Simulation summary

YAg5Sb (P4/mmm)
functional: hybrid DFT (HSE06)
remark: doubtful: it relaxed to a cell whose proportions differ from the given one's by over 8%
cell volume: 156.0 Å³
number of atoms in the cell: 7

hexagonal close-packed zinc
functional: DFT (r2SCAN)
cell volume (2 atoms): 28.43 Å³
volume per atom: 14.22 Å³

monoclinic KSb5S8 (Pc, monoclinic)
functional: hybrid DFT (HSE06)
cell volume (Z = 4): 1562 Å³

tetragonal MgCdTe2 (P-4m2, tetragonal)
functional: DFT (r2SCAN)
cell volume (4 atoms): 138.0 Å³

tetragonal CaMnF4 (I4/mcm, tetragonal)
functional: r²SCAN+U
cell volume: 304.6 Å³
number of formula units Z: 4
volume per atom: 12.69 Å³

cubic KCdSb (P213, cubic)
functional: DFT (r2SCAN)
cell volume: 438.2 Å³
number of atoms in the cell: 12

rhombohedral Ge2Sc2S2Te3 (R3m, rhombohedral)
functional: r²SCAN+rVV10
cell volume (hexagonal axes): 680.4 Å³
number of atoms in the cell: 27
volume per atom: 25.20 Å³

CsLaIr4Si4 (P4/mmm)
functional: DFT (r2SCAN)
cell volume (Z = 1): 210.9 Å³

monoclinic alumina (C2/m, monoclinic)
functional: r²SCAN+U
cell volume: 182.4 Å³
number of atoms in the cell: 20
volume per atom: 9.120 Å³

tetragonal Ba2Ca2Zn (I4/mmm, tetragonal)
functional: DFT (r2SCAN)
cell volume: 438.1 Å³
number of atoms in the cell: 10

monoclinic Ba3Pd2Sb4 (C2/m, monoclinic)
functional: r²SCAN+rVV10
cell volume: 543.6 Å³
number of atoms in the cell: 18

rhombohedral HfMoCN (R3m, rhombohedral)
functional: AM05
cell volume (hexagonal axes): 129.6 Å³
number of atoms in the cell: 12

tetragonal nickel gallate (I4/mmm, tetragonal)
functional: DFT (PBEsol)
remark: doubtful
cell volume: 142.6 Å³
number of formula units Z: 2

tetragonal CdGaAlTe4 (I-4, tetragonal)
functional: HSE06+D3
cell volume: 424.9 Å³
number of formula units Z: 2

VMnB2 (Amm2)
functional: MACE-MPA-0 (machine-learned potential)
cell volume (Z = 2): 68.60 Å³

trigonal SrMg2SbBi (P3m1, trigonal)
functional: DFT (PBEsol)
cell volume: 152.3 Å³
number of formula units Z: 1
volume per atom: 30.47 Å³

orthorhombic CuRu2OI6 (Immm, orthorhombic)
functional: r²SCAN+rVV10
cell volume (20 atoms): 624.4 Å³

triclinic ZrSn2Si3O12 (P1, triclinic)
functional: SevenNet-l3i5+D3(BJ) (machine-learned potential)
cell volume (Z = 1): 265.0 Å³

Mg3HgTe4 (P-43m)
functional: PBEsol+D3
cell volume: 266.6 Å³
number of formula units Z: 1

monoclinic TaTiW2 (P2/m, monoclinic)
functional: r²SCAN+SOC
cell volume (Z = 1): 65.69 Å³

tetragonal MnFeSn4 (I422, tetragonal)
functional: MACE-MPA-0 (machine-learned potential)
cell volume (Z = 2): 236.2 Å³

trigonal MoSiC2 (P3m1, trigonal)
functional: PET-OMat-S (machine-learned potential)
cell volume: 46.48 Å³
number of formula units Z: 1

tetragonal AlGaTe5 (I-4, tetragonal)
functional: DFT (PBEsol)
cell volume (14 atoms): 424.4 Å³
volume per atom: 30.31 Å³

In2Al5GaB2P10 (Cm)
functional: PET-OMat-S (machine-learned potential)
cell volume: 801.9 Å³
number of formula units Z: 2

monoclinic Li2InAlSe3S (Cm, monoclinic)
functional: DFT (PBEsol)
cell volume: 370.6 Å³
number of formula units Z: 2
volume per atom: 23.16 Å³

ZrO2 (P42/nmc)
functional: DFT (r2SCAN)
cell volume (6 atoms): 67.81 Å³

orthorhombic BaCaIrAgN (Imma, orthorhombic)
functional: hybrid DFT (HSE06)
cell volume: 451.1 Å³
number of atoms in the cell: 20

Cu2VAlO4 (P-3m1)
functional: DFT (PBEsol)
remark: doubtful
cell volume (8 atoms): 79.55 Å³
volume per atom: 9.944 Å³

η-AuSn4 (Ccce)
functional: DFT (r2SCAN)
cell volume: 506.9 Å³
number of atoms in the cell: 20

rhombohedral Hg2Zn3S5 (R3m, rhombohedral)
functional: DFT (PBEsol)
cell volume (hexagonal axes): 645.3 Å³
number of atoms in the cell: 30

triclinic GaSiBO5 (P1, triclinic)
functional: DFT (r2SCAN)
cell volume: 838.4 Å³
number of atoms in the cell: 80

tetragonal Ba2HFI2 (P-4m2, tetragonal)
functional: r²SCAN+rVV10
cell volume (6 atoms): 170.2 Å³